r²SCAN+U run on triclinic strontium cobalt technetium oxide (Sr2CoTcO6) (P-1, no. 2) finished: electron effective mass along a direction 2° from [100] = 1.9 m_0, electron effective mass m_e* (11° off the b-axis) = 4.1 m_0, electron effective mass at 11° from c* = 7.6 m_0
r2SCAN run on orthorhombic ScMg4Zr intermetallic (Pmmm, no. 47) finished: reflectance (λ = 450 nm) = 55 %, reflectance (λ = 550 nm) = 65 %, reflectance (λ = 633 nm) = 69 %, reflectance (λ = 650 nm) = 69 %
r²SCAN+rVV10 run on monoclinic Au4Sn2Bi3 intermetallic (C2/m, no. 12) finished: reflectance (λ = 450 nm) = 81 %, reflectance (λ = 550 nm) = 79 %, reflectance (λ = 633 nm) = 81 %, reflectance (λ = 650 nm) = 81 %
HSE06 run on tetragonal KNaNdTaO5 (P4/nmm, no. 129), Mg atom occupying a Nd lattice site (remark: further charges may be stable; 4f levels left out) finished: (1+/1-) level relative to the valence band maximum = 1.21 eV, (1+/1-) level's depth below the conduction band minimum = 3.76 eV
r2SCAN run on trigonal ZrTa2Rh9 intermetallic (P-3m1, no. 164), -2% uniaxial strain along [11-20] finished: a = 5.492 Å, lattice parameter c = 6.755 Å, theoretical density = 13.16 g/cm^3, average nearest-neighbor distance = 2.684 Å, minimum first-shell distance around Ta = 2.693 Å, longest Ta–neighbour distance in the first coordination sphere = 2.747 Å
r2SCAN run on Cu5Si2 (Cmcm) finished: DOS at the Fermi level = 0.33 per eV per atom
PBE0 run on orthorhombic Sr2Si5N8 (Pmn2_1, no. 31), on the r2SCAN structure finished: calculated band gap = 5.18 eV [expt.: optical gap = 4.4 eV (approximate, reflection spectrum)]
r²SCAN+U run on triclinic chromium titanium oxide (CrTi6O12) (P-1, no. 2) finished: incompressibility = 208 GPa
r2SCAN run on orthorhombic Y4O4S3 (Amm2, no. 38), at 600 K finished: lattice thermal conductivity along the a axis = 4.0 W/m-K, b-direction phonon thermal conductivity k_ph = 4.8 W/m-K, κ_ph ∥ c = 1.9 W/m-K
r²SCAN+rVV10 run on orthorhombic Cs5BiO4F2 (Amm2, no. 38) finished: V_zz(Bi) = -2.77 ×10²¹ V/m², Bi-site field-gradient asymmetry parameter = 0.51, magnitude of the Bi quadrupole coupling constant = 28.3 MHz, maximum bismuth nuclear quadrupole resonance (NQR) frequency = 4.61 MHz, V_zz(F) = 0.94 ×10²¹ V/m², F-site field-gradient asymmetry parameter = 0.44
r2SCAN run on monoclinic BaZrSi2O7 (P2_1/c, no. 14), at 300 K finished: phonon frequency at which cumulative κ_lat reaches 50% of the total = 47 cm-1, phonon frequency at which cumulative κ_lat reaches 90% of the total = 170 cm-1
r²SCAN+rVV10 run on amorphous Si0.62Al0.38OxNy (N/(N+O) = 0.1) (remark: a learned potential made the glass; this method failed its lab check; its conductivities tend to be low) finished: Allen-Feldman thermal conductivity at 300 K = 1.07 W/m-K, heat diffusivity at 300 K = 0.532 mm²/s
r2SCAN run on HfV2SiC4 (P3m1), at 4 GPa finished: volumetric strain = -2.063 %
r2SCAN run on tetragonal VRh6Al intermetallic (P4/mmm, no. 123) (remark: metallic, and in good metals electrons carry most of the heat) finished: bulk/shear modulus ratio = 1.93, longitudinal wave speed c_L = 6.42 km s⁻¹, shear sound velocity = 3.55 km s⁻¹, average sound velocity = 3.96 km s⁻¹, T_Debye = 495 K, minimum lattice thermal conductivity κ_min = 1.3 W/m-K
LDA run on rutile VO2, +1.5% biaxial strain in the (110) plane finished: net magnetic moment μ = 0.32 μ_B/atom
r2SCAN run on Zr2Au3 (I4/mmm) finished: Zr 4d contribution to N(E_F) in states per eV per Zr atom = 1.15, Au 5d contribution to N(E_F) in states per eV per Au atom = 0.12